DFT results

| formula | space group | method | remark | formation energy [eV per atom] | lab value |
|---|---|---|---|---|---|
| Ba-Sr-Mg compound Ba$_2$Sr$_8$Mg | C2/m | GAM | doubtful: it includes the strain energy of another functional's geometry | 0.05 | - |
| Sc-Zn-Ga compound Sc$_3$Zn$_9$Ga$_2$ | Immm | r²SCAN | - | -0.34 | - |
| La-Y-Ag-Zn compound LaYAgZn | P4mm | PBEsol | - | -0.30 | - |
| Ba-Ni-Sn compound BaNi$_5$Sn$_2$ | Immm | r²SCAN | - | -0.02 | - |
| Fe-Pt-Ni compound Fe$_2$Pt$_3$Ni$_2$ | Cm | PBEsol | - | -0.10 | - |
| CuFeSc$_2$O$_5$ (copper iron scandium oxide) | P6$_3$/mmc | r2SCAN+U | - | -2.73 | - |
| ThPbS3 | P21/m | PBEsol | - | -1.41 | - |
| Ba-Pd-Ga compound Ba$_2$Pd$_3$Ga$_2$ | C2/m | r²SCAN | - | -0.62 | - |
| Sc$_2$CrVO$_6$ (scandium chromium vanadium oxide) | R3 | r2SCAN+U | - | -3.16 | - |
| Co-Ni-Sn compound Co$_2$NiSn$_3$ | P6/mmm | r²SCAN | - | -0.01 | - |
| Nb-Rh-Au compound Nb$_3$Rh$_2$Au | P4/mmm | r²SCAN | - | -0.35 | - |
| Ca-Mg-In-Zn compound Ca$_2$Mg$_3$InZn$_6$ | I4mm | PET-OMAD-S (machine-learned potential) | - | -0.13 | - |
| Y-Ni-Sn compound Y$_{12}$Ni$_6$Sn | Im-3 | r²SCAN | - | -0.38 | - |
| Ru-Rh-Pd compound RuRh$_2$Pd$_2$ | P-3m1 | r²SCAN | - | 0.03 | - |
| Tl$_4$AcNp$_3$O$_{12}$ (thallium actinium neptunium oxide) | Im-3m | r²SCAN | - | -2.52 | - |
| CoTe | P63/mmc | LDA | - | -0.18 | formation enthalpy = -38 kJ/mol (298 K) |